Calculated properties

Cu2Sr5O8 (100) (I4/mmm), SrCu2O4-terminated, with Sr2O2 beneath, from the bulk band edges / HSE06 / surface electron affinity: 3.91 eV
CrO (110) (Cccm), terminated by half a plane of Cr, with CrO2 beneath, from the bulk band edges / r2SCAN+U / surface electron affinity: 2.29 eV
InSiTe3 (P-31m), atomically thin sheet, 1-layer-thick film / rev-vdW-DF2 / surface electron affinity: 4.58 eV
Sc2ZnSe4 (110) (Fd-3m), terminated by half a plane of ScSe2, with ZnScSe2 beneath, from the bulk band edges / HSE06 / surface electron affinity: 5.22 eV
K3SbSe3 (110) (P213), Se-terminated, with K beneath, from the bulk band edges / HSE06 / surface electron affinity: 2.31 eV
InGa3Se3S, Fe substituting for Ga (next to 1 In, 1 S and 2 Se) in a sheet, 1 in 12 / r2SCAN+rVV10 / electron affinity: 5.06 eV
Sn3CdSe4 (10-10) (R-3m), 4.8-Å-thick slab / HISS (remark: doubtful: the cells may differ in a second way, such as a distortion that only some of them made, so their differences needn't come from the stated change) / surface electron affinity: 3.93 eV
BiSnSe3 (010) (P21/m), 4.0-Å-thick slab / r²SCAN / surface electron affinity: 4.62 eV
CoAgPO4 (001) (P-1), O-terminated, with P beneath, from the bulk band edges / r2SCAN+U / surface electron affinity: 4.21 eV
AlGaCu2Se4 (110) (I-4), CuGaSe2-terminated, with CuAlSe2 beneath, from the bulk band edges / HSE06 / surface electron affinity: 3.98 eV
Sr3AsBi (100) (Pmmn), 9.6-Å-thick slab / WC / surface electron affinity: 3.50 eV
ScSr3Sb3 (100) (P21/c), SrSb-terminated, with Sr beneath, from the bulk band edges / HSE06 / surface electron affinity: 2.60 eV
MgB7 (011) (Imma), terminated by 2 B, with MgB2 beneath, from the bulk band edges / HSE06 / surface electron affinity: 3.62 eV
C7H9Cl4Hg2NO (010) (P-1), Hg-terminated, with Cl beneath, from the bulk band edges / r2SCAN+rVV10 / surface electron affinity: 4.15 eV
SnAg2BaS4 (001) (I222), Ag-terminated, with 2 S beneath, from the bulk band edges / r²SCAN / surface electron affinity: 4.00 eV
TlCsO2 (11-20) (R-3m), 7.1-Å-thick slab / r²SCAN / surface electron affinity: 2.36 eV